Calculated properties

- WTiO4 (I-4m2): PBE unit cell volume (Z = 2) 134.7 Å³
- Re$_2$OsSi$_2$ (I4/mmm, no. 139): PBEsol unit cell volume (Z = 2) 131.0 Å³
- La2NiGa (R3m): r2SCAN unit cell volume (hexagonal axes, Z = 3) 297.4 Å³
- Cs$_2$SiCl$_3$I$_3$ (R3m, no. 160): PET-OMat-S (machine-learned potential) unit cell volume (hexagonal axes, Z = 3) 1108 Å³
- Zr$_4$Mo$_4$Si$_3$Ge (Pm, no. 6): MACE-MPA-0 (machine-learned potential) unit cell volume 205.6 Å³, number of formula units Z 1, volume per atom 17.14 Å³
- WTaSTe$_3$ (Pm, no. 6): PBE (remark: doubtful: it relaxed to a cell whose proportions differ from the given one's by over 8%) unit cell volume 328.6 Å³, number of formula units Z 2
- KAgGa$_2$S$_4$ (I-42m, no. 121): AM05 unit cell volume (Z = 2) 377.1 Å³
- Co (Fm-3m, no. 225): LDA unit cell volume 40.11 Å³, number of atoms in the cell 4
- SrThV$_2$O$_8$ (P2$_1$/c, no. 14): r2SCAN+U unit cell volume (Z = 4) 637.9 Å³
- H$_3$BOF$_4$ (P-1, no. 2): r2SCAN+D4 unit cell volume 159.3 Å³, number of formula units Z 2
- La$_2$MnFeO$_6$ (R-3, no. 148): PBEsol (remark: not the ground state) unit cell volume (hexagonal axes) 348.6 Å³, number of atoms in the cell 30
- ZnGeO2 (Cmc21): PBEsol unit cell volume 185.6 Å³, number of atoms in the cell 16
- Ge$_3$C (P-4m2, no. 115): GFN1-xTB (tight binding) unit cell volume 73.12 Å³, number of atoms in the cell 4, volume per atom 18.28 Å³
- Ta$_{11}$Nb (Cmmm, no. 65): SevenNet-l3i5 (machine-learned potential) unit cell volume (Z = 2) 439.8 Å³
- MgAg (C2/m, no. 12): PBE unit cell volume 150.4 Å³, number of atoms in the cell 8
- Pd$_5$SnPb (P4/mmm, no. 123): PBEsol unit cell volume (7 atoms) 122.3 Å³, volume per atom 17.47 Å³
- Hf$_5$O$_9$S (P2$_1$/c, no. 14): r2SCAN unit cell volume (60 atoms) 732.0 Å³, volume per atom 12.20 Å³
- Be$_8$SeS$_7$ (F-43m, no. 216): PBEsol unit cell volume 928.7 Å³, number of formula units Z 4
- Cu2S (P43212): r2SCAN+rVV10 unit cell volume 172.2 Å³, number of formula units Z 4
- CuCNTe (R3m): PBEsol unit cell volume (hexagonal axes) 273.9 Å³, number of formula units Z 3, volume per atom 22.83 Å³
- YHf$_2$N$_3$ (Immm, no. 71): r2SCAN unit cell volume 149.0 Å³, number of atoms in the cell 12
- Mg4SSeTe2 (C2/m): AM05 unit cell volume (16 atoms) 363.2 Å³, volume per atom 22.70 Å³
- CsYbF$_3$ (Pm-3m, no. 221): SevenNet-l3i5 (machine-learned potential) unit cell volume (5 atoms) 91.77 Å³
- Ta$_3$NbS$_7$Se (P3m1, no. 156): PBE+D3(BJ) unit cell volume (12 atoms) 224.5 Å³, volume per atom 18.71 Å³
- RbAgCuBr4 (P4/nmm): r2SCAN unit cell volume (Z = 2) 490.6 Å³
- HfTiO$_4$ (P2/c, no. 13): r2SCAN+U unit cell volume (12 atoms) 133.3 Å³
- Fe$_7$CoPdNi$_5$ (P4mm, no. 99): PBEsol unit cell volume 156.0 Å³, number of atoms in the cell 14
- Sc$_4$Al$_4$O$_{11}$ (P1, no. 1): r2SCAN unit cell volume 184.9 Å³, number of formula units Z 1
- Ti$_7$F$_{27}$ (P1, no. 1): r2SCAN+U+rVV10 unit cell volume (Z = 1) 521.2 Å³, volume per atom 15.33 Å³
- Ag$_2$CoSn (Fm-3m, no. 225): PBE (remark: doubtful: the run may have ended in a false, metastable or unconverged electronic or spin state) unit cell volume (Z = 4) 283.9 Å³
- ZrWSi$_4$ (C2/m, no. 12): PBE unit cell volume (12 atoms) 182.7 Å³
- Ag$_4$Ge$_2$TeS$_5$ (Cm, no. 8): MACE-MPA-0 (machine-learned potential) unit cell volume (24 atoms) 590.6 Å³, volume per atom 24.61 Å³